DFT results

With r2SCAN+rVV10, we obtain for vulcanite cupric telluride in Pmmn a volume of the unit cell (4 atoms) of 90.84 Å³.
With DFT-r2SCAN, we obtain for rock-salt cadmium monosulfide a volume of the unit cell (Z = 4) of 162.7 Å³.